Calculated properties

zinc-blende AlP [F-43m], Mg on Al's site, in the growth that favours it most | r2SCAN with HSE06 band edges (remark: further charges may be stable) | E$_{f}$(q = +1, E$_{F}$ = E$_{VBM}$): 2.29 eV | E$_{f}$(q = 0, E$_{F}$ = E$_{VBM}$): 1.48 eV | E$_{f}$(q = -1, E$_{F}$ = E$_{VBM}$): 1.98 eV
AlVO$_{4}$ [#12], v$_\text{O}$ defect, 4i, frac. coords. 0.14 0 0.01, growth conditions minimizing the defect's E$_{form}$ | r2SCAN with HSE06 band edges (remark: further charges may be stable) | E$_{f}$(q = +2, E$_{F}$ = E$_{VBM}$): -3.83 eV | E$_{f}$(q = +1, E$_{F}$ = E$_{VBM}$): -1.38 eV
HgGa$_{4}$As$_{4}$Se [#160], V$_\text{Ga}$ defect, 3a site, fractional coordinates 0, 0, 0.19, growth limit where the defect forms most readily | r2SCAN+rVV10 with HSE06 band edges | E$_{f}$(q = +1, E$_{F}$ = E$_{VBM}$): 2.49 eV | E$_{f}$(q = 0, E$_{F}$ = E$_{VBM}$): 3.17 eV | E$_{f}$(q = -2, E$_{F}$ = E$_{VBM}$): 3.56 eV | E$_{f}$(q = -3, E$_{F}$ = E$_{VBM}$): 4.11 eV
MgMoO$_{4}$·H$_{2}$O [#2], Mg$_\text{i}$ defect, defect formation energy minimized over growth conditions | r2SCAN with HSE06 band edges (remark: further charges may be stable) | E$_{f}$(q = +2, E$_{F}$ = E$_{VBM}$): -4.10 eV | E$_{f}$(q = +1, E$_{F}$ = E$_{VBM}$): -0.06 eV | E$_{f}$(q = 0, E$_{F}$ = E$_{VBM}$): 4.69 eV
ScSiTe3 [P-31m], F on Te's site, in the growth that favours it most | r2SCAN+rVV10 with HSE06 band edges | E$_{f}$(q = +1, E$_{F}$ = E$_{VBM}$): 0.93 eV | E$_{f}$(q = -1, E$_{F}$ = E$_{VBM}$): 2.85 eV
Cs$_{2}$NaErCl$_{6}$ [#225], Mg$_\text{Er}$ defect, defect formation energy minimized over growth conditions | r2SCAN+rVV10 with HSE06 band edges (remark: further charges may be stable) | E$_{f}$(q = +1, E$_{F}$ = E$_{VBM}$): 1.02 eV | E$_{f}$(q = 0, E$_{F}$ = E$_{VBM}$): 0.75 eV | E$_{f}$(q = -1, E$_{F}$ = E$_{VBM}$): 2.78 eV
YCuSe2 [C2/m], Mg on Cu's site, in the growth that favours it most | r2SCAN with HSE06 band edges | E$_{f}$(q = +1, E$_{F}$ = E$_{VBM}$): 0.16 eV | E$_{f}$(q = 0, E$_{F}$ = E$_{VBM}$): 2.07 eV
YSc$_{2}$N$_{3}$ [#164], Sc$_\text{i}$ defect, defect formation energy minimized over growth conditions | r2SCAN with HSE06 band edges (remark: further charges may be stable) | E$_{f}$(q = +1, E$_{F}$ = E$_{VBM}$): 3.96 eV | E$_{f}$(q = 0, E$_{F}$ = E$_{VBM}$): 4.87 eV
MgHgSe$_{2}$ [#156], Se$_\text{i}$ defect, defect formation energy minimized over growth conditions | r2SCAN+rVV10 with HSE06 band edges | E$_{f}$(q = +2, E$_{F}$ = E$_{VBM}$): 0.59 eV | E$_{f}$(q = +1, E$_{F}$ = E$_{VBM}$): 0.94 eV | E$_{f}$(q = 0, E$_{F}$ = E$_{VBM}$): 1.36 eV
Li$_{6}$NBr$_{3}$ [#73], C$_\text{N}$ defect, 8a site, fractional coordinates 0, 0, 0, growth limit where the defect forms most readily | r2SCAN with HSE06 band edges | E$_{f}$(q = +1, E$_{F}$ = E$_{VBM}$): 1.11 eV | E$_{f}$(q = 0, E$_{F}$ = E$_{VBM}$): 2.34 eV | E$_{f}$(q = -1, E$_{F}$ = E$_{VBM}$): 4.95 eV
Na$_{4}$CdU$_{3}$N$_{8}$ [#166], Na$_\text{Cd}$ defect, equilibrated with the crystal's decomposition phases | r2SCAN with HSE06 band edges | E$_{f}$(q = -1, E$_{F}$ = E$_{VBM}$): 0.54 eV
Nb$_{9}$VO$_{25}$ [#82], v$_\text{O}$ defect, 8g site at (0.18, 0.78, 0.01), under growth conditions most favorable to the defect | r2SCAN with HSE06 band edges (remark: further charges may be stable; By its imaginary polar vibration the perfect crystal would distort at 0 K, and these numbers are for the undistorted form) | E$_{f}$(q = +2, E$_{F}$ = E$_{VBM}$): -4.66 eV | E$_{f}$(q = +1, E$_{F}$ = E$_{VBM}$): -1.16 eV | E$_{f}$(q = 0, E$_{F}$ = E$_{VBM}$): 2.35 eV